Simulation summary

Formula; Symmetry; Method; Theoretical min. direct gap [eV]; Theoretical density [g/cc]; Energy above the convex hull of competing phases [meV per atom]
Ca₃BN₃; No. 176; HSE06; 2.31; 2.91; 64